DFT results

compound  space group  functional  result
GaAl2As3  I-4m2, No. 119  DFT-r2SCAN  cell volume V 274.0 Å³; number of atoms in the cell 12; volume per atom 22.84 Å³
SrN3Br  P2_1/m, No. 11  vdW-DF-cx  unit cell volume (10 atoms) 177.1 Å³
MgCdZn4Se2Te4  C222, No. 21  PET-OMAD-S (machine-learned potential)  unit-cell volume (24 atoms) 666.8 Å³
VTa  Cmmm, No. 65  MACE-MPA-0 (machine-learned potential)  unit cell volume 63.93 Å³; number of formula units Z 2
Ca2La4Ni3N6  I4mm  DFT-r2SCAN  unit-cell volume 501.6 Å³; number of formula units Z 2
chalcopyrite silver aluminum telluride  -  DFT-HSE06  volume of the unit cell 493.1 Å³; number of atoms in the cell 16
Pd7Ge3Si  P-6m2, No. 187  DFT-HSE06  conventional cell volume (Z = 1) 168.5 Å³
SnSiGe2  Cm, No. 8  DFT-PBE  cell volume V 410.3 Å³; number of atoms in the cell 16
CoNiTe2  R-3m, No. 166  DFT-PBEsol  unit cell volume (hexagonal axes) 209.9 Å³; number of atoms in the cell 12; volume per atom 17.49 Å³
Ta2MoO6  P-31m, No. 162  DFT-HSE06  unit cell volume (Z = 1) 106.4 Å³
Sn5Pb4Si3  P3m1, No. 156  DFT-r2SCAN  cell volume (12 atoms) 396.8 Å³
Ti3Co  Immm, No. 71  WC  volume of the unit cell 115.9 Å³; number of formula units Z 2